First-principles data

[r2SCAN+rVV10 shifted to the HSE06 gap] Rb3PrSm2Te6 (C2/m) (remark: 4f levels left out): computed energy difference ΔE (absorption onset minus band gap) = 0.77 eV, direct absorption edge (α = 10 μm⁻¹) = 2.80 eV, α_direct at λ = 589 nm = 0.00 per μm, limiting efficiency of a 0.5-micrometre-thick solar cell based on the direct absorption spectrum = 6.3 %
[r2SCAN] Hf4RhZn3 (#123): total DOS at the Fermi energy calculated with SOC = 0.38 per eV per atom, cohesive energy per atom with spin-orbit coupling (SOC) = 4.62 eV/atom